DFT results

At the HSE06+D3 level, C₁₈H₁₅NO₂ in P2₁ shows a computed smallest valence-to-conduction band gap at the same k-point of 4.415 eV and a hole effective mass (harmonic mean over directions) of 3.855 m_e.
At the DD-PBE0 level, Mo₂Se₂Te₄W in P-6m2 ((0001)-plane biaxial strain: -4.5%, cell clamped out of plane) shows a computed smallest valence-to-conduction band gap at the same k-point of 1.178 eV.
At the HSE06 level, BrIP₂Pb₄ in P2/m (same cell size and shape as Ba₄P₂IBr) shows a computed smallest valence-to-conduction band gap at the same k-point of 0.335 eV.
At the optB86b-vdW level, C₈H₆O₄S₂W in P-1 (pressure: 3 GPa) shows a computed smallest valence-to-conduction band gap at the same k-point of 1.658 eV.
According to RS-DDH, Ca4PbO5 in I4 (on the lattice of Sr4PbO5) has a computed smallest valence-to-conduction band gap at the same k-point of 4.700 eV.
According to sX-LDA, Cd₂K₂SrTe₄ in C2/m has a computed smallest valence-to-conduction band gap at the same k-point of 1.668 eV.
According to HSEsol, ordered InP₀.₅As₀.₅ in P3m1 has a computed smallest valence-to-conduction band gap at the same k-point of 0.731 eV.
At the LDA level, Li₂SnF₆ (lithium hexafluorostannate) in R3 (same cell size and shape as Li₂PbF₆) shows a computed smallest valence-to-conduction band gap at the same k-point of 5.176 eV.
At the HSE06 level, AlGa₂In₃P₆ in P-4m2 (same cell size and shape as In₃Ga₂AlAs₆) shows a computed smallest valence-to-conduction band gap at the same k-point of 1.329 eV.
At the HSE06 level, Ag₂BaS₄Sn in I222 shows a computed smallest valence-to-conduction band gap at the same k-point of 2.094 eV.
According to GLLB-SC, Ba3SrNb2O9 in P-3m1 (-2.4% biaxial strain in the (0001) plane) has a computed smallest valence-to-conduction band gap at the same k-point of 5.787 eV.
According to HSE06, BeNaSb in P4/nmm has a computed smallest valence-to-conduction band gap at the same k-point of 1.016 eV and a hole effective mass (harmonic mean over directions) of 0.239 m_e.
According to RS-DDH+SOC, Cl₂Rb in I4/mmm (same cell size and shape as CsCl₂) has a computed smallest valence-to-conduction band gap at the same k-point of 5.303 eV.
According to revPBE0, Bi₂CaO₆Sr in R3 (-0.75% (10-10) biaxial strain) has a computed smallest valence-to-conduction band gap at the same k-point of 4.415 eV, a total energy per atom referenced to zero strain of 0.693 meV per atom and a mean in-plane stress (negative in compression) of -0.960 GPa.
According to HSE06, CrPRu in Pnma (pressure: 2.5 GPa) has a computed smallest valence-to-conduction band gap at the same k-point of 0.566 eV, a maximum spin magnetic moment on a single atom of 3.423 Bohr magnetons and a median optical excitation energy of 2.445 eV.
At the r²SCAN level, CdK₂SiTe₄ in I-42m shows a computed smallest valence-to-conduction band gap at the same k-point of 1.446 eV.